Computed values

Compound & Space group & Theory & Remark & Result \\
\hline
C17H16N2 & P-1 & r²SCAN+rVV10 & - & mean C Bader volume 10.1 Å^3; mean H Bader volume 6.8 Å^3; mean N Bader volume 15.8 Å^3 \\
Fr2TiF5 & Pmmm & r²SCAN+U & - & V/N 23.7 Å^3/atom \\
AgFO$_2$ & #63 & r²SCAN+rVV10 & - & calculated lowest direct bandgap 1.09 eV \\
ScAg2Zn2 & Cm & DFT-r2SCAN & - & Sc-site V$_{zz}$ 1.11 ×10²¹ V/m²; asymmetry parameter of the electric field gradient at Sc 0.05; modulus of the scandium nuclear quadrupole coupling e²Qq/h 5.89 MHz; highest ν$_{NQR}$(Sc) 1.26 MHz \\
Br$_6$CsKOs & #5 & r²SCAN+rVV10 & - & density-of-states mass of conduction electrons 17 mₑ; effective density of states for electrons at T = 300 K 1.8e+21 cm⁻³; CB1–CB2 separation within the CBM spin channel 0.00 eV; hole effective mass m$_h$* 37 mₑ; effective hole mass for density of states calculations 13 mₑ; VB effective density of states at 300 K 1.2e+21 cm⁻³ \\
HfMoZnZr & #99 & DFT-r2SCAN & - & Zn-site V$_{zz}$ -1.87 ×10²¹ V/m²; asymmetry parameter of the electric field gradient at Zn 0.00; modulus of the zinc nuclear quadrupole coupling e²Qq/h 5.53 MHz; highest ν$_{NQR}$(Zn) 1.66 MHz \\
non-crystalline zirconium niobium hafnium oxide (Zr$_{0.56}$Nb$_{0.26}$Hf$_{0.18}$O$_{2.13}$) & - & r²SCAN with HSE06's shift & a learned potential made the glass & calculated Tauc gap 4.422 eV; refractive index (633 nm) 2.211 \\
face-centered cubic Pd(111)/monoclinic MgWO$_4$(010) contact & - & r²SCAN+rVV10 with HSE06 band edges & this method failed a lab check: a barrier's change between two metals on one substrate & n-type Schottky barrier height 1.19 eV; p-type Schottky barrier height 3.62 eV \\